Calculated properties

AlInPSb (P3m1, trigonal) | r²SCAN | volume of the conventional unit cell (4 atoms): 109.5 Å³ | volume per atom: 27.39 Å³
Au4Ta (I4/m, tetragonal) | r²SCAN | volume of the conventional unit cell: 173.0 Å³ | number of formula units Z: 2
ZnSiP2 (Cm, monoclinic) | TM (remark: doubtful: the cell isn't fully relaxed) | volume of the conventional unit cell (16 atoms): 298.8 Å³
Ti4WNbSi2C8 (Pm, monoclinic) | HSE | volume of the conventional unit cell (Z = 1): 197.3 Å³ | volume per atom: 12.33 Å³